With DFT-r2SCAN, we obtain for V3GaN in Cmcm, #63 a density of 6.64 g/cm^3, a decomposition energy ΔEd (compound minus competing phases) of 4 meV atom⁻¹, a cohesive energy Ec of 5.10 eV/atom and a D(EF) of 0.49 per eV per atom. Calculations on NdMg2Rh in Cmcm, #63 with DFT-r2SCAN yield a density of 5.50 g/cm^3, a decomposition energy ΔEd (compound minus competing phases) of 11 meV atom⁻¹ and a D(EF) of 0.60 per eV per atom. With rev-vdW-DF2, we obtain for rock-salt KH a density of 1.49 g/cm^3 and a decomposition energy ΔEd (compound minus competing phases) of -88 meV atom⁻¹. In experiments on it, the density is 1.47 g/cm³ (B1). With DFT-r2SCAN, we obtain for K4Cu2Sb3Te8 in R-3m, #166 a density of 4.93 g/cm^3, a decomposition energy ΔEd (compound minus competing phases) of 26 meV atom⁻¹, a cohesive energy Ec of 2.73 eV/atom and a D(EF) of 0.20 per eV per atom. Calculations on SrPdSn3 in I4mm, #107 with DFT-r2SCAN yield a density of 6.94 g/cm^3, a decomposition energy ΔEd (compound minus competing phases) of -18 meV atom⁻¹, a cohesive energy Ec of 3.73 eV/atom and a D(EF) of 0.36 per eV per atom. With r2SCAN+rVV10, we obtain for V2OF5 in P4cc a density of 3.34 g/cm^3, a decomposition energy ΔEd (compound minus competing phases) of 40 meV atom⁻¹ and a cohesive energy Ec of 5.28 eV/atom. Calculations on PrPd2H2 in P6/mmm, #191 with DFT-r2SCAN yield a density of 8.61 g/cm^3, a decomposition energy ΔEd (compound minus competing phases) of 71 meV atom⁻¹ and a D(EF) of 0.29 per eV per atom. Calculations on KCoAsO4 in R-3, #148 with r2SCAN+U+rVV10 yield a density of 3.78 g/cm^3. Calculations on LaI3 in P63/m, #176 with r2SCAN+rVV10 yield a density of 5.48 g/cm^3, a decomposition energy ΔEd (compound minus competing phases) of 16 meV atom⁻¹ and a cohesive energy Ec of 3.90 eV/atom. Measurements on LaI3 (Cmcm) find a cohesive energy of 3.67 eV per atom (heats of formation). Measurements on LaI3 (orthorhombic, Cmcm) find a density of 5.6 g/cm³ (298 K). Calculations on Ti7C4O4 in P3m1, #156 with r2SCAN+rVV10 yield a density of 4.80 g/cm^3, a decomposition energy ΔEd (compound minus competing phases) of 92 meV atom⁻¹, a cohesive energy Ec of 7.06 eV/atom and a D(EF) of 0.35 per eV per atom. Calculations on CeMgAl4C4 in P-3m1 with DFT-r2SCAN yield a density of 4.33 g/cm^3, a decomposition energy ΔEd (compound minus competing phases) of 7 meV atom⁻¹, a cohesive energy Ec of 5.34 eV/atom and a D(EF) of 0.20 per eV per atom. With DFT-r2SCAN, we obtain for Re2Rh2IrAl4 in I4/mmm (no spin) a density of 11.96 g/cm^3, a cohesive energy Ec of 6.12 eV/atom and a D(EF) of 0.35 per eV per atom. Calculations on CeFe8Co4 in I4/mmm with DFT-r2SCAN yield a density of 8.07 g/cm^3, a cohesive energy Ec of 4.69 eV/atom and a D(EF) of 0.704 per eV per atom. Calculations on Rb2SnBr5Cl in Cm, #8 with vdW-DF3-opt2 yield a density of 4.13 g/cm^3 and a decomposition energy ΔEd (compound minus competing phases) of 33 meV atom⁻¹. Calculations on Li3PS4 in I-42m, #121 with DFT-PBE yield a density of 1.886 g/cm^3, an average nearest-neighbour interatomic distance of 2.211 Å, a cell parameter a of 5.580 Å, a c of 10.18 Å and a mean interatomic distance between sulfur and its 4 nearest neighbouring atoms of 2.360 Å. With DFT-r2SCAN, we obtain for Ir2Al2Si in P-3m1, #164 a density of 10.32 g/cm^3, a cohesive energy Ec of 6.02 eV/atom and a D(EF) of 0.35 per eV per atom.